Q: What does r2SCAN+rVV10 give for SnPbCs2I6 (P4/mmm)?
A: The energy above hull is 46 meV/atom, the cohesive energy is 2.77 eV/atom, the density is 4.68 g/cm³ and the formation energy with spin-orbit coupling is -1.053 eV/atom.

Q: What does r2SCAN+rVV10 give for C7H7ClN4 (P21/c)?
A: The energy above hull is 325 meV/atom, the cohesive energy is 4.77 eV/atom and the density is 1.50 g/cm³.

Task: estimate the DFT (r2SCAN) result for DyLiO2 (P21/c) (remark: 4f levels left out).
Answer: energy above hull 13 meV/atom and density 6.46 g/cm³

Task: estimate the r2SCAN+rVV10 result for La6US12 (R-3).
Answer: energy above hull 77 meV/atom, cohesive energy 5.85 eV/atom, density 4.66 g/cm³ and formation energy with spin-orbit coupling -2.269 eV/atom

Q: What does r2SCAN+U give for CaCmV2O6 (Pc)?
A: The energy above hull is 0.0 meV/atom, the density is 7.16 g/cm³, the net moment is 4 μB per formula unit and the formation energy with spin-orbit coupling is -3.044 eV/atom.

Task: estimate the DFT (r2SCAN) result for Cd2PbF6 (C2/m).
Answer: energy above hull 66 meV/atom, cohesive energy 3.59 eV/atom, density 5.75 g/cm³ and formation energy with spin-orbit coupling -2.404 eV/atom

Task: estimate the r2SCAN+U result for PdCoLiO4 (Imma).
Answer: energy above hull 0.0 meV/atom and density 5.62 g/cm³

Task: estimate the r2SCAN+U result for Ca3CoSe4O12 (I41/a).
Answer: energy above hull 0.0 meV/atom and density 3.51 g/cm³

Q: What does DFT (r2SCAN) give for Sn3(P2O7)2 (P21/c)?
A: The energy above hull is 34 meV/atom, the cohesive energy is 5.12 eV/atom, the density is 3.85 g/cm³ and the formation energy with spin-orbit coupling is -2.107 eV/atom.

Q: What does r2SCAN+rVV10 give for ErSmRb2S4 (P2/m) (remark: 4f levels left out)?
A: The energy above hull is 4 meV/atom and the density is 4.70 g/cm³.

Q: What does r2SCAN+rVV10 give for InCdPSe (R3m)?
A: The energy above hull is 18 meV/atom, the cohesive energy is 3.08 eV/atom and the density is 5.22 g/cm³.

Task: estimate the r2SCAN+U result for CaFeTiP3O12 (R3c).
Answer: energy above hull 0.0 meV/atom and density 3.08 g/cm³

Task: estimate the DFT (r2SCAN) result for ZnK2P4O12 (Cc).
Answer: energy above hull 5 meV/atom, cohesive energy 5.02 eV/atom and density 2.94 g/cm³

Q: What does DFT (r2SCAN) give for Na2HgS2O8 (C2/c)?
A: The energy above hull is 0.0 meV/atom, the cohesive energy is 3.99 eV/atom, the density is 4.37 g/cm³ and the formation energy with spin-orbit coupling is -1.582 eV/atom.

Q: What does DFT (r2SCAN) give for ErPN2 (P21/m) (remark: 4f levels left out)?
A: The energy above hull is 120 meV/atom and the density is 6.64 g/cm³.

Q: What does DFT (r2SCAN) give for CdBaAsF (P4/nmm)?
A: The energy above hull is 0.0 meV/atom, the cohesive energy is 3.81 eV/atom and the density is 6.08 g/cm³.